- orthorhombic CsCNS [Pnma, #62]: MACE-MPA-0 (machine-learned potential) unit cell volume 466.7 Å³, number of formula units Z 4, volume per atom 29.17 Å³
- tetragonal LiErO₂: r2SCAN meta-GGA unit cell volume 196.0 Å³, number of formula units Z 4, volume per atom 12.25 Å³
- YScCu2 [P4/mmm]: AM05 unit cell volume (Z = 1) 72.82 Å³, volume per atom 18.20 Å³
- monoclinic Mg₁₁V₁₀O₂₁ [Cm, #8]: r2SCAN meta-GGA unit cell volume 803.9 Å³, number of atoms in the cell 84, volume per atom 9.570 Å³
- rhombohedral Rb₂Ni₃HfF₁₂ [R3̄m, #166]: PBE+U unit cell volume (hexagonal axes, 54 atoms) 900.2 Å³
- tetragonal CoRu₃Cu₂Al₆ [I4mm, #107]: DFT (PBEsol) unit cell volume 307.1 Å³, number of atoms in the cell 24
- monoclinic ordered Sn₀.₆₂₅Ge₀.₁₂₅Si₀.₂₅ [Cm, #8]: DFT (PBE) unit cell volume (16 atoms) 488.2 Å³, volume per atom 30.51 Å³
- triclinic C₁₃H₁₆O₂ [P1̄, #2]: r2SCAN+rVV10 unit cell volume (62 atoms) 492.3 Å³